Simulation summary

## RuSi0.109Ge0.891 (P213), random alloy
r²SCAN results
ΔE_mix: 4.4 meV per atom
regular-solution interaction parameter: 0.090 eV per shared site
ρ: 9.90 g/cc
relative volume of mixing ΔV_mix/V_Vegard: 0.0 %

## NiPt (Pmmm)
r²SCAN results
DOS at EF: 1.09 per eV per atom